Simulation summary

Formula & Space group & System & Method & Remark & Result \\
\hline
Nb5Zn & P4/mmm, no. 123 & - & DFT-PBEsol & doubtful: the cell is unstable against strain in DFT & C11 265.8 GPa; C12 153.0 GPa; C13 114.1 GPa; C33 259.9 GPa; C44 47.76 GPa \\
CaTiSiO5 & C2/c & interstitial H & r²SCAN with HSE06 band edges & further charges may be stable & zero-phonon line energy E_ZPL for capture of a hole by the defect with charge 0 3.89 eV; reorganisation energy λ for hole capture by a centre of charge 0 0.96 eV; ⟨ħω⟩ (h⁺ capture, initial q = 0) 94 meV; Huang–Rhys factor S (lower bound, hole capture, q = 0) 10.3; classical NMP hole-capture barrier (initial charge state 0) 2.23 eV; emission peak energy for radiative hole capture in charge state 0 2.93 eV \\
AuPSi & R3m, no. 160 & positive charge carriers (holes) & HSE06 + SOC & - & thermopower at 600 K for a doping level of 1e+18 cm⁻³ 800 μV K⁻¹; thermopower at 600 K for a doping level of 1e+19 cm⁻³ 601 μV K⁻¹; thermopower at 600 K for a doping level of 1e+20 cm⁻³ 403 μV K⁻¹; thermopower at 600 K for a doping level of 1e+21 cm⁻³ 206 μV K⁻¹ \\
As3C3Ta4V2 & C2/c, no. 15 & - & DFT-r2SCAN & - & 5d orbital population per Ta atom (occupied states) 3.9; 3d orbital population per V atom (occupied states) 3.9; DOS-weighted average of E − EF over occupied V 3d states -2.71 eV; 2p orbital population per C atom (occupied states) 3.3; DOS-weighted average of E − EF over occupied C 2p states -5.00 eV; 4s orbital population per As atom (occupied states) 1.5 \\
CoLiNa3O6Te & C2, no. 5 & - & r²SCAN+U & - & volume 10.9 Å³/atom \\
olivine-type GeMg2Se4 & - & at 600 K & DFT-r2SCAN & - & phononic part of the thermal conductivity 1.4 W/m-K; κ_lat without phonon-isotope scattering 1.5 W/m-K; lattice thermal conductivity κL for 100 nm grains 1.2 W/m-K; lattice thermal diffusivity 0.85 mm²/s; constant-volume heat capacity 1.70 MJ/(m³ K); anharmonic linewidth/frequency (heat-capacity-weighted, %) 5.8 \\
LaO4ScSr & Cmc21, no. 36 & - & PBEsol, at the ground state's structure & - & estimated depth of the Ce³⁺ 5d level below the conduction band edge 0.07 eV \\
Ge4SSeTe2 & R3m & at 6 GPa & HISS & - & computed VBM–CBM gap 0.34 eV \\